According to SevenNet-l3i5 (machine-learned potential), Ti₂HfN₃ (P2/m) has a unit cell volume of 124.5 Å³ and a number of formula units Z of 2.

According to AM05, Ti₂SrBaO₆ (Fm-3m) has a unit cell volume (40 atoms) of 488.4 Å³.

According to r²SCAN+rVV10, BiCuP2Se6 (P-31c) has a unit cell volume of 492.8 Å³ and a number of atoms in the cell of 20.

At the DFT-PBEsol level, Rh3MgIn2 (P-3m1) shows a unit cell volume of 94.08 Å³ and a number of formula units Z of 1.

According to DFT-r2SCAN, Nb2W4PtAl (Pm) has a unit cell volume of 128.8 Å³ and a number of atoms in the cell of 8.

At the optB88-vdW level, SnWS₄ (P1) shows a unit cell volume of 129.8 Å³ and a number of formula units Z of 1.

At the DFT-HSE06 level, PdPt5Cu2 (I4/mmm) shows a unit cell volume (Z = 2) of 229.4 Å³.

According to DFT-PBEsol, MnFe₂ (I4/mmm) (remark: doubtful) has a unit cell volume of 62.35 Å³, a number of formula units Z of 2 and a volume per atom of 10.39 Å³.

At the DFT-r2SCAN level, VRh₂Ge (I4/mmm) shows a unit cell volume of 109.4 Å³ and a number of atoms in the cell of 8.

According to DFT-r2SCAN, SnBa₂Sb₂ (Immm) has a unit cell volume of 363.6 Å³ and a number of formula units Z of 2.

According to DFT-r2SCAN, RbCsO₂ (Pmmn) has a unit cell volume of 582.7 Å³ and a number of atoms in the cell of 24.

According to DFT-PBE, Ge5SnN8 (Pm) has a unit cell volume (14 atoms) of 187.8 Å³ and a volume per atom of 13.41 Å³.

At the DFT-PBEsol level, B1 ZnO shows a unit cell volume (8 atoms) of 77.64 Å³.

At the DFT-PBEsol level, TaAs (P-62m) shows a unit cell volume of 117.6 Å³ and a number of formula units Z of 3.

At the WC level, SnGeO₃ (R3m) shows a unit cell volume (hexagonal axes, 15 atoms) of 175.7 Å³.

According to DFT-PBEsol, MgO₂ (R-3m) has a unit cell volume (hexagonal axes) of 89.87 Å³ and a number of atoms in the cell of 9.

At the DFT-PBEsol level, AlGa₂P₃ (P6₃mc) shows a unit cell volume (Z = 2) of 242.8 Å³.

According to DFT-PBE, Fe₄Sc₃Ge₄ (Immm) has a unit cell volume (22 atoms) of 344.7 Å³ and a volume per atom of 15.67 Å³.

According to optB86b-vdW, CsK8Br (R3m) has a unit cell volume (hexagonal axes) of 1993 Å³ and a number of formula units Z of 3.

At the r²SCAN+U level, FeThI5Br (P1) shows a unit cell volume of 350.2 Å³ and a number of formula units Z of 1.

At the DFT-HSE06 level, SnPd₃La (Imma) shows a unit cell volume (20 atoms) of 418.3 Å³.

At the EAM (force field) level, Au₃Cu₉Pd₂ (I4/mmm) shows a unit cell volume of 406.8 Å³, a number of atoms in the cell of 28 and a volume per atom of 14.53 Å³.

At the PET-MAD-S 1.6 (machine-learned potential) level, Pb₃S₂Se (Immm) shows a unit cell volume (12 atoms) of 332.2 Å³.

At the r²SCAN+rVV10 level, Y4SnTe2Se (P2/m) shows a unit cell volume (8 atoms) of 224.1 Å³ and a volume per atom of 28.01 Å³.